Calculated properties

Ba2CaPt4Bi3 (P-4m2) / r2SCAN+rVV10 / density of states at the Fermi level: 0.44 per eV per atom
Ni3Ga2Al (P4/mmm) / DFT (r2SCAN) / real part of the dielectric constant at a wavelength of 633 nm: 1.5 / imaginary part of the dielectric constant at a wavelength of 633 nm: 7.9
quartz (SiO2) (P3221), K(i) / DFT (r2SCAN) (remark: the host may rearrange around K_i(-1)) / metastable (0/-1) level relative to the valence band maximum: 4.91 eV
PdIn2SiSe6 (P2/c) / r2SCAN+rVV10 / calculated min. direct gap: 1.82 eV